Formula, Space group, System, Theory, Result
Ni3Pt, "C2/m, No. 12", -, r2SCAN meta-GGA, reflectivity at 450 nm 65 %; reflectivity at 550 nm 68 %; reflectivity at 633 nm 70 %; reflectivity at 650 nm 70 %
AgTaO3, R3c, electrons, r2SCAN with spin–orbit coupling, Seebeck coefficient at 900 K and a carrier concentration of 1e+18 cm⁻³ -740 μV/K; Seebeck coefficient at 900 K and a carrier concentration of 1e+19 cm⁻³ -542 μV/K; Seebeck coefficient at 900 K and a carrier concentration of 1e+20 cm⁻³ -344 μV/K; Seebeck coefficient at 900 K and a carrier concentration of 1e+21 cm⁻³ -154 μV/K
Cu2HfS3, "P2_1/m, No. 11", -, r2SCAN meta-GGA, elastic tensor component C11 93.2 GPa; elastic tensor component C12 37.0 GPa; elastic tensor component C13 21.7 GPa; elastic tensor component C22 130 GPa; elastic tensor component C23 38.2 GPa; elastic tensor component C33 124 GPa
ordered Rb1.5Na0.5TlCl3, "C2/m, No. 12", -, r2SCAN+rVV10, E_above_hull 37 meV per atom; energy of cohesion 3.22 eV atom⁻¹; mass density 3.93 g/cc; E_form (SOC) -1.837 eV atom⁻¹